First-principles data

At the r2SCAN+rVV10 level, PbOsF7 in P-1 shows a mean Pb Bader volume of 20.8 Å³, a mean Os Bader volume of 10.2 Å³ and a mean F Bader volume of 12.7 Å³.

At the r2SCANh level, NaBa7Ta16O48 in P-31m shows a calculated energy band gap of 0.00 eV.

At the MACE-MPA-0 (machine-learned potential) level, neutral B at an interstitial site in RuIr6Ga in P4/mmm (supercell size: 32 atoms, reference: pure elements) shows an E_f of 0.11 eV.

According to r2SCAN+rVV10, Pu2OBr8 in Immm has an absolute value of the spin moment μ_S at the Pu site (SOC included) of 2.77 μ_B.

At the HSE06 level, TlAu3O6 in C2/m shows a calculated band gap energy E_g of the free-standing monolayer of 3.25 eV.

At the r2SCAN+U level, Mn3AsO8 in P63mc shows a volume per atom of 10.3 Å3/atom.

At the B3LYP level, half-Heusler YNiSb (at the r2SCAN geometry) shows a calculated energy band gap of 0.91 eV.

At the PBEsol level, InAl2PAs2 in I-4m2 (remark: without LO-TO splitting) shows an ω_max(Γ) of 397 cm^-1.